DFT results

## hexagonal GdCu$_5$
r²SCAN results
Gd-site V$_{zz}$: 11.8 ×10²¹ V/m²
electric field gradient asymmetry η at the gadolinium nucleus: 0.00
abs(C$_Q$) for Gd: 362 MHz
highest-frequency Gd NQR line: 181 MHz